Within r²SCAN+rVV10 with HSE06 band edges, the point defect V_W in W3Te2Se4 (P-6m2) (site 1a at 0 0 0, in the growth that favours it most) is found to have an E_form at the VBM (q = +2) of 1.54 eV, an E_form at the VBM (q = +1) of 1.64 eV, an E_form at the VBM (q = 0) of 2.05 eV, an E_form at the VBM (q = -1) of 2.80 eV and an E_form at the VBM (q = -2) of 3.94 eV. Within DFT-r2SCAN, Mg2ZrSnO6 (R3) is found to have a calculated band-gap energy of 4.80 eV. Within r²SCAN+U, K3U2NpO9 (P-3m1) is found to have a neptunium 6d occupation number per atom of 1.6, a neptunium 6d band centre (filled states only, valence band top at zero) of -3.84 eV, a neptunium 5f occupation number per atom of 3.6, a neptunium 5f band centre (filled states only, valence band top at zero) of -1.71 eV, an oxygen 2p occupation number per atom of 4.7 and an oxygen 2p band centre (filled states only, valence band top at zero) of -2.89 eV. the Mo2B/InAlAs2(001) metal-semiconductor junction was studied in DFT-r2SCAN, where its interface energy per unit area equals 1.61 J/m2. Within r²SCAN+rVV10 with HSE06 band edges, the point defect Sr_Ac in AcCl3 (P63/m) (remark: further charges may be stable) is found to have an E_ZPL (electron capture, initial charge 0) of 4.96 eV, a dFC (electron capture, initial charge state 0) of 1.74 eV, an avg. phonon energy (e⁻ capture at q = 0) of 25 meV, a lower bound on the Huang–Rhys factor S for electron capture in charge state 0 of 69.7, a classical nonradiative multiphonon (NMP) barrier for electron capture in charge state 0 of 1.49 eV and a vertical emission energy for radiative electron capture by the 0 state of 3.22 eV. Sr3Au2Al3 (Cmcm) was studied in DFT-r2SCAN, where its Fermi-level DOS including spin-orbit effects equals 0.60 per eV per atom. Within DFT-HSE06, Cs2NaTi3F12 (R-3m) is found to have a largest absolute integrated magnetization in any Ti atomic sphere of 0.70 μB. Within mBEEF, the (110) CoPtZn2 surface (Fm-3m) (10.4 Å film) (remark: doubtful: it includes the strain energy of another functional's geometry) is found to have a surface energy σ of 0.73 J/m2. Within DFT-r2SCAN, Mg4NiAu3 (P4/mmm) is found to have an average Bader charge of Mg of 1.60 e, an average Bader charge of Ni of -1.52 e and an average Bader charge of Au of -1.63 e. the TiO2(100) [P42/mnm]/rhombohedral Sr2NBr(10-11) interface was studied in r²SCAN+rVV10, where its work of separation equals 0.70 J/m2, its shortest interfacial contact distance equals 2.60 Å and its interface dipole (ID) equals 1.93 eV. Within r²SCAN with HSE06 band edges, the point defect V_O in Mg3WO6 (R-3) (site 18f at 0.02 0.2 0.4, in the growth that favours it most) (remark: further charges may be stable) is found to have a defect formation energy at mid-gap of -0.42 eV. Within DFT-r2SCAN, Zr2AlSn (P21/m) is found to have an average Bader charge of Zr of 1.19 e, an average Bader charge of Al of -0.52 e and an average Bader charge of Sn of -1.86 e. Within DFT-r2SCAN, Mg2Rh3Sn2 (R3m) is found to have a rhodium 4d occupation number per atom of 8.7, an occupied Rh 4d band center relative to the Fermi level of -2.29 eV, a tin 5s occupation number per atom of 1.4, an occupied Sn 5s band center relative to the Fermi level of -7.97 eV, a tin 5p occupation number per atom of 3.0 and an occupied Sn 5p band center relative to the Fermi level of -3.35 eV. Within r²SCAN+rVV10, LiRhGe4 (I4/mcm) is found to have a crystallographic density Dx of 7.06 g/cm³, a cohesive energy of 4.20 eV/atom and a DOS at EF of 0.192 per eV per atom. Within HSEsol, Rb2Cu2SeTe (P-6m2) is found to have a calculated band-gap energy of 0.72 eV. Within r²SCAN+rVV10, Pt(IO3)4 (P-1) is found to have an effective mass of electrons at an angle of 12° to [11−1] of 1.4 mₑ, an effective mass of electrons at an angle of 13° to [011] of 2.0 mₑ and an effective mass mn* for electrons 14° away from the a axis of 2.8 mₑ.